Simulation summary

| Compound | Space group | Functional | Remark | Result |
|---|---|---|---|---|
| BaCaAsF | P4/nmm | r2SCAN+rVV10 | - | unit cell volume 210.0 Å³; number of formula units Z 2 |
| V₃Re | #123 | HSE06 | - | unit cell volume 53.09 Å³; number of formula units Z 1 |
| In2Se3 | Cm | optB86b-vdW | - | unit cell volume (20 atoms) 524.4 Å³ |
| ZrNiSb | #187 | r2SCAN | - | unit cell volume 55.86 Å³; number of atoms in the cell 3 |
| YZrZn₂ | #225 | WC | - | unit cell volume (16 atoms) 312.4 Å³ |
| Cu₂CdSiS₄ | #31 | PBE+D3 | - | unit cell volume 301.0 Å³; number of formula units Z 2 |
| tetragonal potassium hexafluoroantimonate | #132 | PET-OMat-S (machine-learned potential) | - | unit cell volume 285.8 Å³; number of formula units Z 2; volume per atom 17.86 Å³ |
| C₁₀H₁₂Co₂N₂O₁₀ | #14 | r2SCAN+rVV10 | - | unit cell volume 703.4 Å³; number of atoms in the cell 72; volume per atom 9.770 Å³ |
| body-centered cubic silver | - | PW91 | - | unit cell volume 35.80 Å³; number of atoms in the cell 2 |
| PtAu2S4 | Fmmm | r2SCAN+rVV10 | - | unit cell volume (Z = 4) 749.0 Å³; volume per atom 26.75 Å³ |
| HfNb2N3 | P-6m2 | HSE06 | - | unit cell volume (Z = 2) 129.5 Å³ |
| YZr₂VO₈ | #82 | r2SCAN | - | unit cell volume 278.2 Å³; number of formula units Z 2 |
| rhombohedral Sb2Te3 | R-3m | r2SCAN+rVV10 | - | unit cell volume (hexagonal axes) 494.9 Å³; number of atoms in the cell 15 |
| RuNi3Cu3 | I4mm | PBEsol | - | unit cell volume (14 atoms) 158.0 Å³ |
| B₄N₂PAs | #25 | vdW-DF-cx | - | unit cell volume (8 atoms) 99.03 Å³ |
| CdMnTe₂ | #160 | PBEsol | not the ground state | unit cell volume (hexagonal axes, 12 atoms) 389.1 Å³; volume per atom 32.43 Å³ |